Compound  Space group  Functional  Remark  Result
Sn  Fm-3m  DFT-PBE  -  cell volume 112.5 Å³; number of atoms in the cell 4
Mg$_{2}$Zn$_{2}$S$_{3}$Se  Pm  DFT-PBE  -  cell volume 179.7 Å³; number of atoms in the cell 8
A15 Nb3Al  Pm-3n  r2SCAN+rVV10  -  volume of the conventional unit cell 140.3 Å³; number of atoms in the cell 8
CaAuZn$_{2}$Sn  I4mm  rMS-RPBEl  -  unit-cell volume (Z = 2) 218.5 Å³
Rh2AgGe  Fm-3m  BLYP  -  volume of the unit cell (16 atoms) 254.5 Å³; volume per atom 15.91 Å³
Nb$_{3}$Ru$_{4}$Ag  I4/mmm  HISS  -  unit cell volume (16 atoms) 245.4 Å³
TlCu$_{4}$Se$_{3}$  P4/mmm  DFT-PBEsol  -  unit-cell volume (Z = 1) 148.4 Å³
Zn$_{3}$Al$_{3}$Si$_{2}$TaO$_{14}$  P321  MACE-MPA-0 (machine-learned potential)  -  unit cell volume (Z = 1) 254.7 Å³
ZrTaI$_{6}$  P$\bar{3}$1m  r2SCAN+D3(BJ)  doubtful: the cells may be in different spin or electronic states, so their differences needn't come from the stated change  unit-cell volume 289.4 Å³; number of formula units Z 1; volume per atom 36.18 Å³
Al2GeSiO7  Cm  DFT-PBEsol  -  cell volume 231.0 Å³; number of atoms in the cell 22
Nb₄Ta₁₈CsS₄  #123  DFT-r2SCAN  -  unit cell volume (27 atoms) 527.9 Å³; volume per atom 19.55 Å³
TiWSi$_{4}$  F222  optB88-vdW  -  conventional cell volume (Z = 4) 341.7 Å³
TiWO$_{5}$  Pmm2  WC  -  unit cell volume 183.5 Å³; number of atoms in the cell 14
Hf$_{3}$Pb  Cmcm  BEEF-vdW  doubtful  conventional cell volume 360.6 Å³; number of atoms in the cell 16
Co$_{6}$InN$_{3}$  P4mm  DFT-r2SCAN  -  unit-cell volume (30 atoms) 483.9 Å³
Zr$_{4}$Zn$_{3}$Al  P4/mmm  SevenNet-l3i5 (machine-learned potential)  -  volume of the conventional unit cell 150.4 Å³; number of atoms in the cell 8
RbK2I3  Immm  PET-OMat-S (machine-learned potential)  -  unit cell volume 581.8 Å³; number of formula units Z 2
CdSn$_{2}$CuO$_{4}$  Imm2  DFT-PBE  -  unit cell volume 292.7 Å³; number of formula units Z 2
Fe$_{2}$CrMn  Immm  DFT-r2SCAN  doubtful  unit cell volume 98.08 Å³; number of formula units Z 2
L12 TiRh$_{3}$  -  PET-OMAD-S (machine-learned potential)  -  unit cell volume (Z = 1) 54.74 Å³
V$_{2}$CuS$_{4}$  Imm2  WC  -  volume of the unit cell (Z = 2) 248.6 Å³; volume per atom 17.76 Å³
Ga$_{2}$NP  P3m1  PET-OMat-S (machine-learned potential)  -  unit cell volume 192.8 Å³; number of formula units Z 3
Bi$_{2}$AlS$_{2}$Br$_{5}$  P$\bar{1}$  r2SCAN+D4  -  unit cell volume (20 atoms) 670.8 Å³
GdAuSi  P6$_{3}$/mmc  DFT-r2SCAN  -  volume of the unit cell (Z = 2) 127.3 Å³